Simulation summary

formula, symmetry, case, functional, remark, result
olivine-type NaYbGeO4, -, -, r2SCAN meta-GGA, -, electron mass parallel to the b-axis 17 mₑ
FeCu3, P4/mmm, -, r2SCAN meta-GGA, -, K0 161 GPa
Pd3Cd, Pm-3m, -, HSE06 hybrid DFT, -, density of electronic states g(E) within roughly 0.2 eV on either side of the Fermi level 0.694 states/eV per atom
SrLaCuTe2S, Cmcm, -, r²SCAN+rVV10, -, density ρ 5.72 g cm⁻³
Pb2SiSe4, P21/c, -, r²SCAN+rVV10, -, elastic constant C11 33.0 GPa; elastic constant C12 7.9 GPa; elastic constant C13 23.8 GPa; elastic constant C22 35.5 GPa; elastic constant C23 10.5 GPa; elastic constant C33 35.4 GPa
CaBi3Se6, P21/m, -, r²SCAN+rVV10, -, ωp 1.21 eV; Fermi-surface rms average of vF 2.16 ×10⁵ m/s; electrical resistivity times electron MFP 77.2 ×10⁻¹⁶ Ω m²; lowest free-carrier plasma energy 0.59 eV; maximum Drude plasma frequency 1.61 eV; ρ0λ along the best axis 45.7 ×10⁻¹⁶ Ω m²
Pd6Au5In, Immm, -, r2SCAN meta-GGA, -, spectral reflectance R(λ) at 450 nm 54 %; spectral reflectance R(λ) at 550 nm 60 %; spectral reflectance R(λ) at 633 nm 63 %; spectral reflectance R(λ) at 650 nm 63 %
Cu2HgSiSe2S2, Fmm2, Li_Hg, r²SCAN with HSE06 band edges, -, (0/-) acceptor level above the valence band 0.04 eV; (0/-) acceptor level below the conduction band 1.28 eV
Hg3OCl4, P213, H_i, the study of a defect in DD-RSH-CAM (on r²SCAN's structures), -, "distance of the deepest charge transition level from the closer band edge, calculated with DD-RSH-CAM 0.07 eV; DD-RSH-CAM donor ionization energy of interstitial hydrogen (level below EC) 0.07 eV"
MgLa2HfO6, R-3, -, G0W0+BSE, doubtful, Eb^exc of the direct-exciton ground state 0.670 eV; lowest optically allowed excitonic transition energy 6.512 eV; n(589 nm) with excitonic effects 2.064
Gd2H4Se, R-3m, -, r2SCAN meta-GGA, -, principal component of the electric field gradient at the gadolinium site 6.92 ×10²¹ V/m²; ηQ(Gd) 0.02; magnitude of the Gd quadrupole coupling constant 212 MHz; highest ν_NQR(Gd) 106 MHz; principal component of the electric field gradient at the selenium site 3.71 ×10²¹ V/m²; ηQ(Se) 0.01
monoclinic BaBiO3, C2/m, +1.5% uniaxial strain along [001], PET-OMat-S (machine-learned potential), -, energy relative to the unstrained structure 1.571 meV/atom; axial stress under uniaxial loading (tensile positive) 2.017 GPa
La4GeP2Se, P2/m, -, r²SCAN+rVV10, -, elastic constant C11 126 GPa; elastic constant C12 39.0 GPa; elastic constant C13 50.0 GPa; elastic constant C22 120 GPa; elastic constant C23 53.9 GPa; elastic constant C33 112 GPa
Y2NBr2Cl, C2/m, -, HSE06 hybrid DFT, -, "calculated smallest direct band-gap energy Eg,dir 3.52 eV; calculated band gap in the presence of spin-orbit coupling 2.93 eV"
BaMnRuP2, I-4m2, -, r2SCAN meta-GGA, -, spontaneous magnetization 0.27 T; spin polarisation at the Fermi level -1 %
SrZnNiO3, Pmmn, -, r²SCAN+U, -, maximum local magnetic moment 1.62 Bohr magnetons; spontaneous magnetization 0.00 T; min(E_non-FM) − EFM -53.1 meV per magnetic atom
Y2PdGe3, Fmmm, -, r2SCAN meta-GGA, -, ε2^inter(0.5 eV) 23; ε2^inter(0.75 eV) 20; ε2^inter(1 eV) 14; ε2^inter(1.25 eV) 14; ε2^inter(1.5 eV) 19; ε2^inter(2 eV) 22
La2Pd3Zn4In, P-4m2, -, r2SCAN meta-GGA, -, K0 91 GPa
K2InPuCl6, P21/c, -, r²SCAN+rVV10, -, electron mass parallel to the b-axis 16 mₑ; electron mass parallel to the a-axis 20 mₑ
PdSi2, Cmce, -, r2SCAN meta-GGA, -, lightness (L*) 75; CIE 1976 a* coordinate 2; color parameter b* -4; colour coordinate C* (CIELAB) 4
Cd3Mn5Cl16, Cm, -, r²SCAN+U, -, Bader volume averaged over Cd sites 15.8 Å^3; Bader volume averaged over Mn sites 11.5 Å^3; Bader volume averaged over Cl sites 29.6 Å^3
Ag2CuInS4, Ama2, -, PET-OMat-S (machine-learned potential), -, ΔEf -0.21 eV atom⁻¹
Li2GeF6, P321, -, r2SCAN meta-GGA, -, pressure coefficient of the band gap dE_g/dP 56.5 meV/GPa; calculated band gap volume deformation potential -2.78 eV; calculated volume deformation potential of the minimum direct band gap -2.84 eV; K 49.2 GPa
KNaPb2Br6, R3, -, r²SCAN+rVV10 shifted to the HSE06 gap, -, long-wavelength limit of the optical refractive index n∞ 2.00; high-frequency dielectric constant 4.00; real refractive index (589 nm) 2.10; long-wavelength refractive-index anisotropy 0.010; optical birefringence at 589 nm 0.010; Abbe number Vd 13
magnesium oxide, Fm-3m, -, r2SCAN meta-GGA, -, mean Mg on-site force constant 195 N/m; mean O on-site force constant 202 N/m
Cs2KRh(CN)6, P21/c, "(001) surface, ending in N over half a plane of Cs and C, from the bulk band edges", r2SCAN meta-GGA, -, surface electron affinity 1.03 eV
Ag2HfF6, C2/c, -, r²SCAN shifted to the HSE06 gap, -, long-wavelength limit of the optical refractive index n∞ 1.67; high-frequency dielectric constant 2.78; real refractive index (589 nm) 1.68; long-wavelength refractive-index anisotropy 0.023; optical birefringence at 589 nm 0.025; Abbe number Vd 61
K2TlMnI6, P1, -, r²SCAN+U+rVV10, -, spontaneous magnetization 0.12 T; spin polarisation at the Fermi level -19 %
ZrPtNi4, F-43m, -, HSE03, -, K0 214 GPa
GeZr2S3Se3, P3m1, -, LAK, doubtful: it includes the strain energy of another functional's geometry, ΔEf -1.12 eV atom⁻¹
ScPd6Sb, P4/mmm, -, r2SCAN meta-GGA, -, phonon energy at which the cumulative resistivity at 77 K reaches 50% of its total 9.3 meV
ZrOsSi, Pnma, -, HSE06 + spin-orbit coupling, -, intrinsic conductivity per unit relaxation time (σ/τ) at room temperature 1.6 ×10¹⁸ per Ω m s; intrinsic conductivity per unit relaxation time (σ/τ) at T = 600 K 5.4 ×10¹⁸ per Ω m s; intrinsic conductivity per unit relaxation time (σ/τ) at T = 900 K 11 ×10¹⁸ per Ω m s